DFT-r2SCAN run on monoclinic Fe2CuTlS4 (Cm, #8) finished: total magnetic moment = 0.00 μB/formula unit
DFT-r2SCAN run on hexagonal IrTi4N3 (P63/mmc, #194) finished: total magnetization = 0.00 μB per formula unit
DFT-r2SCAN run on trigonal La3Sb2S (P-3m1, #164) finished: total magnetic moment per formula unit = 0.00 μB
DFT-PBE run on trigonal CuGeO2 (P3m1, #156) finished: magnetic moment = 0.22 μB per formula unit
DFT-r2SCAN run on hexagonal GaTi4B6 (P-6m2, #187) finished: magnetic moment = 0.00 μB per formula unit
DFT-r2SCAN run on tetragonal Hg7TiMg8 (P4/mmm, #123) finished: total spin moment = 0.00 μB/formula unit
r2SCAN+U+rVV10 run on triclinic FeSb2O3Br2 (P-1, #2) finished: total spin moment per formula unit = 0.00 μB
DFT-r2SCAN run on B2 RuTa (Pm-3m, #221) (remark: the magnetic order is undecided) finished: magnetic moment = 0.55 μB/formula unit